r²SCAN predicts that Ag2Ru2O7 (space group C2/m) (remark: may be too low, without LO-TO splitting) has a highest phonon frequency ω_max of 839 cm^-1.

r²SCAN gives γ-MgAgSb a highest phonon frequency ω_max of 235 cm^-1 and a highest long-wavelength LO phonon frequency ω_LO of 234 cm^-1.

r²SCAN predicts that ordered CuIn0.5Ga0.5Se2 (space group I-4) has a highest phonon frequency ω_max of 245 cm^-1, a highest long-wavelength LO phonon frequency ω_LO of 244 cm^-1, a phonon band centre of 145 cm^-1, a Debye temperature Θ_D based on the mean phonon frequency ⟨ω⟩ of 278 K, a max. phononic bandgap width of 12 cm^-1 and a zero-point energy of 27.0 meV atom⁻¹.

r²SCAN predicts that YAg2InO4 (space group P-3m1) has a highest phonon frequency ω_max of 654 cm^-1, a highest long-wavelength LO phonon frequency ω_LO of 652 cm^-1, a phonon band centre of 281 cm^-1, a Debye temperature Θ_D based on the mean phonon frequency ⟨ω⟩ of 539 K, a max. phononic bandgap width of 10 cm^-1 and a zero-point energy of 52.2 meV atom⁻¹.

r2SCAN+U gives Ga2VO4 (space group Imma) (remark: may be too low, without LO-TO splitting) a highest phonon frequency ω_max of 696 cm^-1.

r2SCAN+rVV10 predicts that TiSn6F16 (space group C2/c) has a highest phonon frequency ω_max of 615 cm^-1, a highest long-wavelength LO phonon frequency ω_LO of 615 cm^-1, a phonon band centre of 220 cm^-1, a Debye temperature Θ_D based on the mean phonon frequency ⟨ω⟩ of 423 K, a max. phononic bandgap width of 32 cm^-1 and a zero-point energy of 41.0 meV atom⁻¹.

r²SCAN gives Fr2CaH4 (space group I4/mmm) a highest phonon frequency ω_max of 1189 cm^-1, a highest long-wavelength LO phonon frequency ω_LO of 1057 cm^-1, a phonon band centre of 419 cm^-1, a Debye temperature Θ_D based on the mean phonon frequency ⟨ω⟩ of 803 K, a max. phononic bandgap width of 194 cm^-1 and a zero-point energy of 77.9 meV atom⁻¹.

r2SCAN+U gives ErMn2O5 (space group Pbam) a highest phonon frequency ω_max of 733 cm^-1, a highest long-wavelength LO phonon frequency ω_LO of 731 cm^-1, a phonon band centre of 390 cm^-1, a Debye temperature Θ_D based on the mean phonon frequency ⟨ω⟩ of 749 K, a max. phononic bandgap width of 0 cm^-1 and a zero-point energy of 72.6 meV atom⁻¹.

r²SCAN predicts that NASICON-type SrZr4(PO4)6 has a highest phonon frequency ω_max of 1232 cm^-1, a highest long-wavelength LO phonon frequency ω_LO of 1232 cm^-1, a phonon band centre of 484 cm^-1, a Debye temperature Θ_D based on the mean phonon frequency ⟨ω⟩ of 929 K, a max. phononic bandgap width of 322 cm^-1 and a zero-point energy of 90.1 meV atom⁻¹.

r²SCAN gives In7GeIrO8 (space group F-43m) a highest phonon frequency ω_max of 708 cm^-1, a phonon band centre of 277 cm^-1, a Debye temperature Θ_D based on the mean phonon frequency ⟨ω⟩ of 532 K, a max. phononic bandgap width of 155 cm^-1, a zero-point energy of 51.5 meV atom⁻¹ and an isochoric specific heat capacity (298 K) of 0.297 J g⁻¹ K⁻¹.

r²SCAN gives CsCd(NO2)3 (space group R3) a highest phonon frequency ω_max of 1401 cm^-1, a highest long-wavelength LO phonon frequency ω_LO of 1400 cm^-1, a phonon band centre of 440 cm^-1, a Debye temperature Θ_D based on the mean phonon frequency ⟨ω⟩ of 845 K, a max. phononic bandgap width of 448 cm^-1 and a zero-point energy of 81.9 meV atom⁻¹.

r²SCAN predicts that ZnSiN2 (space group I-42d) has a highest phonon frequency ω_max of 1020 cm^-1, a highest long-wavelength LO phonon frequency ω_LO of 1020 cm^-1, a phonon band centre of 503 cm^-1, a Debye temperature Θ_D based on the mean phonon frequency ⟨ω⟩ of 964 K, a max. phononic bandgap width of 46 cm^-1 and a zero-point energy of 93.5 meV atom⁻¹.

r²SCAN predicts that PbAl2O4 (space group Ama2) has a highest phonon frequency ω_max of 950 cm^-1, a highest long-wavelength LO phonon frequency ω_LO of 950 cm^-1, a phonon band centre of 412 cm^-1, a Debye temperature Θ_D based on the mean phonon frequency ⟨ω⟩ of 791 K, a max. phononic bandgap width of 46 cm^-1 and a zero-point energy of 76.7 meV atom⁻¹.

r2SCAN+U predicts that Sr4FeNbO8 (space group Cmmm) has a highest phonon frequency ω_max of 835 cm^-1, a phonon band centre of 285 cm^-1, a Debye temperature Θ_D based on the mean phonon frequency ⟨ω⟩ of 547 K, a max. phononic bandgap width of 16 cm^-1, a zero-point energy of 53.1 meV atom⁻¹ and an isochoric specific heat capacity (298 K) of 0.463 J g⁻¹ K⁻¹.

r²SCAN gives NaHoP2O7 (space group P2_1/c) a highest phonon frequency ω_max of 1250 cm^-1, a highest long-wavelength LO phonon frequency ω_LO of 1247 cm^-1, a phonon band centre of 470 cm^-1, a Debye temperature Θ_D based on the mean phonon frequency ⟨ω⟩ of 902 K, a max. phononic bandgap width of 151 cm^-1 and a zero-point energy of 87.4 meV atom⁻¹.

r2SCAN+rVV10 predicts that C8H12S2 (space group Cmce) has a highest phonon frequency ω_max of 3160 cm^-1, a phonon band centre of 1215 cm^-1, a Debye temperature Θ_D based on the mean phonon frequency ⟨ω⟩ of 2331 K, a max. phononic bandgap width of 1327 cm^-1, a zero-point energy of 226.0 meV atom⁻¹ and an isochoric specific heat capacity (298 K) of 1.11 J g⁻¹ K⁻¹.

r2SCAN+rVV10 predicts that Ba3In2As4 (space group C2/m) (remark: may be too low, without LO-TO splitting) has a highest phonon frequency ω_max of 228 cm^-1.

r2SCAN+rVV10 predicts that BiIn3S6 (space group P2_1/m) has a highest phonon frequency ω_max of 353 cm^-1, a highest long-wavelength LO phonon frequency ω_LO of 353 cm^-1, a phonon band centre of 180 cm^-1, a Debye temperature Θ_D based on the mean phonon frequency ⟨ω⟩ of 345 K, a max. phononic bandgap width of 24 cm^-1 and a zero-point energy of 33.4 meV atom⁻¹.

r2SCAN+rVV10 gives CrSnS3 (space group R-3) (remark: may be too low, without LO-TO splitting) a highest phonon frequency ω_max of 360 cm^-1.

r2SCAN+U predicts that Ba2CoTiO6 (space group C2/m) has a highest phonon frequency ω_max of 786 cm^-1, a phonon band centre of 310 cm^-1, a Debye temperature Θ_D based on the mean phonon frequency ⟨ω⟩ of 596 K, a max. phononic bandgap width of 0 cm^-1, a zero-point energy of 57.7 meV atom⁻¹ and an isochoric specific heat capacity (298 K) of 0.422 J g⁻¹ K⁻¹.

r2SCAN+U predicts that CoIrAsO6 (space group P-31c) (remark: may be too low, without LO-TO splitting) has a highest phonon frequency ω_max of 714 cm^-1.

r²SCAN predicts that Mg2ZnS3 (space group Cc) has a highest phonon frequency ω_max of 418 cm^-1, a highest long-wavelength LO phonon frequency ω_LO of 418 cm^-1, a phonon band centre of 237 cm^-1, a Debye temperature Θ_D based on the mean phonon frequency ⟨ω⟩ of 455 K, a max. phononic bandgap width of 19 cm^-1 and a zero-point energy of 44.1 meV atom⁻¹.

r²SCAN gives TbPd2Ge2 (space group I4/mmm) a highest phonon frequency ω_max of 273 cm^-1, a phonon band centre of 134 cm^-1, a Debye temperature Θ_D based on the mean phonon frequency ⟨ω⟩ of 257 K, a max. phononic bandgap width of 36 cm^-1, a zero-point energy of 24.9 meV atom⁻¹ and an isochoric specific heat capacity (298 K) of 0.231 J g⁻¹ K⁻¹.

r²SCAN gives Na4Al3Si3O12 (space group P-43n) (remark: may be too low, without LO-TO splitting) a highest phonon frequency ω_max of 1073 cm^-1.